First-principles data

- barium silver telluride (BaAg₂Te₂) (Pnma, orthorhombic), gap: G0W0: MPB, on r²SCAN with the gap of G0W0@r²SCAN short-wavelength limit of anomalous group-velocity dispersion in a waveguide 949 nm